According to r2SCAN meta-GGA, PuRu₂Sn (space group Fm-3m, No. 225) has an E_coh of 5.06 eV per atom, a density of 13.08 g/cm^3 and a ΔHf (incl. SOC) of -0.344 eV per atom.

According to r²SCAN+rVV10, Ba₄PdP (space group P2/m, No. 10) has an E_coh of 3.49 eV per atom and a density of 3.96 g/cm^3.

According to r²SCAN+rVV10, Ba₃Pd (space group Imm2, No. 44) has an E_coh of 3.02 eV per atom and a density of 4.53 g/cm^3.

At the r²SCAN+rVV10 level, SbBr₁₁ (space group P-1, No. 2) shows an E_coh of 1.80 eV per atom, a density of 4.16 g/cm^3 and a ΔHf (incl. SOC) of -0.208 eV per atom.

At the r²SCAN+rVV10 level, HgAs (space group R-3m, No. 166) shows an E_coh of 1.86 eV per atom, a density of 8.48 g/cm^3 and a ΔHf (incl. SOC) of 0.070 eV per atom.